DFT results

monoclinic CuLi2Br4 in C2/m | r2SCAN | net magnetic moment μ: 0.00 μB per atom